{"formula": "Ca3Pt7Si2", "sg": "R-3m", "xc": "r²SCAN", "formation energy per atom [eV/atom]": -1.02}
{"formula": "Sc3IrO", "sg": "R-3c", "xc": "r²SCAN", "formation energy per atom [eV/atom]": -1.83}
{"formula": "Sr3MgRu2O9", "sg": "P21/c", "xc": "r²SCAN", "formation energy per atom [eV/atom]": -2.34}
{"formula": "Mg2CoF6", "sg": "R3", "xc": "r2SCAN+U", "formation energy per atom [eV/atom]": -3.27}
{"formula": "Sr6Nb7O21", "sg": "R-3", "xc": "r²SCAN", "formation energy per atom [eV/atom]": -3.12}
{"formula": "NaSr2Nb4Zn12", "sg": "R3m", "xc": "r2SCAN+rVV10", "formation energy per atom [eV/atom]": -0.12}
{"formula": "CsKLa2O4", "sg": "P-6m2", "xc": "MS-PBEl", "formation energy per atom [eV/atom]": -2.58}
{"formula": "YNiAl2", "sg": "Cmcm", "xc": "r2SCAN+D3", "formation energy per atom [eV/atom]": -0.68}
{"formula": "AuCuIn2Sn4", "sg": "P3m1", "xc": "DFT-LDA", "remark": "doubtful: it includes the strain energy of another functional's geometry", "formation energy per atom [eV/atom]": 0.03}
{"formula": "Ti4O7", "sg": "P-1", "xc": "r²SCAN", "formation energy per atom [eV/atom]": -3.28, "observed": "formation enthalpy = -3404.5 kJ/mol (single crystal, 298.15 K, 3rd law equilibria)"}
{"formula": "Rb2ZrTe3", "sg": "C2/c", "xc": "r2SCAN+rVV10", "formation energy per atom [eV/atom]": -1.21}
{"formula": "Fe2RuGe", "sg": "Pmmm", "xc": "r²SCAN", "formation energy per atom [eV/atom]": -0.07}
{"formula": "ThMnPo3", "sg": "Cmcm", "xc": "r2SCAN+rVV10", "formation energy per atom [eV/atom]": -0.77}
{"formula": "CaCrCl6", "sg": "R-3", "xc": "r2SCAN+rVV10", "formation energy per atom [eV/atom]": -1.75}
{"formula": "MoRuRhIr", "sg": "Pmmm", "xc": "r²SCAN", "formation energy per atom [eV/atom]": -0.21}
{"formula": "La12YMg3", "sg": "P4/mmm", "xc": "r²SCAN", "formation energy per atom [eV/atom]": -0.03}
{"formula": "HfTi2C2", "sg": "R-3m", "xc": "GGA-PBEsol", "formation energy per atom [eV/atom]": -0.79}
{"formula": "SrAu2Zn2In", "sg": "P-3m1", "xc": "r²SCAN", "formation energy per atom [eV/atom]": -0.47}
{"formula": "Na2CoSe2", "sg": "Ibam", "xc": "r²SCAN", "formation energy per atom [eV/atom]": -0.91}
{"formula": "Ca3Al2Ge2", "sg": "Immm", "xc": "r²SCAN", "formation energy per atom [eV/atom]": -0.61}
{"formula": "Ba2(O2)F6", "sg": "P-1", "xc": "r²SCAN", "formation energy per atom [eV/atom]": -2.47}
{"formula": "LiCa2Al", "sg": "Fm-3m", "xc": "r²SCAN", "formation energy per atom [eV/atom]": -0.17}
{"formula": "AuZn2Pd", "sg": "P4/mmm", "xc": "HSE", "remark": "doubtful: it includes the strain energy of another functional's geometry", "formation energy per atom [eV/atom]": -0.47}
{"formula": "Sr2ZnSbBi", "sg": "Cmc21", "xc": "r2SCAN+D3(BJ)", "remark": "doubtful: it includes the strain energy of another functional's geometry", "formation energy per atom [eV/atom]": -0.91}